Simulation summary

compound & space group & system & functional & highest power factor over relaxation time (300 K) [×10¹⁰ W/(m K² s)] & highest power factor over relaxation time (600 K) [×10¹⁰ W/(m K² s)] & highest power factor over relaxation time (900 K) [×10¹⁰ W/(m K² s)] \\
\hline
CdZn2O3 & Cc, No. 9 & mobile holes (h⁺) & HSE06 + spin-orbit coupling & 20 & 51 & 76 \\
molybdenum sulfide selenide & P-3m1, No. 164 & mobile electrons & HSE06 + spin-orbit coupling & 27 & 66 & 92 \\
TmBi2O4Br & P4/mmm, No. 123 & mobile electrons & r2SCAN + spin-orbit coupling & 2.3 & 6.4 & 11 \\
ordered In0.5Ga0.5S & I4/mcm, No. 140 & mobile holes (h⁺) & HSE06 + spin-orbit coupling & 17 & 50 & 79 \\